Computed values

According to r²SCAN, the (10-12) surface of Zr5Pb3Sn (space group P63/mcm) has a work function Φ of 3.8 eV.
At the r²SCAN level, a (301)-oriented Au5 Pd4 surface (space group I4/mmm) shows a work function Φ of 5.3 eV.
According to r²SCAN, a (10-10)-oriented Ag1 Al3 Sc3 Si2 surface (space group P-62m) (terminated by Al over Si) has a work function Φ of 4.4 eV.
At the r²SCAN level, a (215)-oriented Nb1 W9 surface (space group P4/mmm) shows a work function Φ of 4.2 eV.
According to optB86b-vdW, a (2-1-11)-oriented Au1 Pd2 Te6 surface (space group P-31m) has a work function Φ of 5.2 eV.
According to r²SCAN, the (114) surface of La3Ni4Si4 (space group Immm) (no spin) has a work function Φ of 3.3 eV.
According to LDA, the (100) surface of BaAuSn3 (space group I4mm) (10.0 Å film) has a work function Φ of 3.7 eV.
According to r²SCAN, the (111) surface of ScCo2 (space group Fd-3m) has a work function Φ of 3.0 eV.
At the OFR2 level, a (110)-cut slab of Rh1 Zn1 (about 10 Å thick, with gold in place of the outermost rhodium) shows a work function Φ of 4.9 eV.
At the GGA-PBEsol level, a (11-20)-oriented Au1 Cu1 Sn2 surface (space group R-3) (3.7 Å thick) shows a work function Φ of 4.4 eV.
According to r²SCAN, a (110)-oriented Co3 Ga2 Ge1 surface (space group Cmmm) (terminated by half a plane of Ge over Co) has a work function Φ of 4.6 eV.
At the r²SCAN level, a (100)-oriented Pt1 Ta5 surface (space group C2/m) (14.4 Å thick) shows a work function Φ of 4.1 eV.
At the GGA-PBEsol level, the (10-10) surface of Hf2Ni4ZnAl (space group P-3m1) (10.5 Å film) shows a work function Φ of 3.9 eV.
At the r²SCAN level, the (131) surface of PdInSn (space group Fmmm) shows a work function Φ of 4.2 eV.
At the r²SCAN level, the (10-10) surface of MgNi6Si6 (space group P6/mmm) (ending in MgNi2Si2 over 2 Si) shows a work function Φ of 4.1 eV.
At the r²SCAN level, the (311) surface of YCuSi2 (space group C2/m) shows a work function Φ of 4.0 eV.